| Formula | Space group | Case | Method | Tensile surface stress averaged over directions [N/m] |
|---|---|---|---|---|
| Rb₄B₉S₉ | P-1, No. 2 | (001) face, top layer Rb, then S | DFT (r2SCAN) | -0.1 |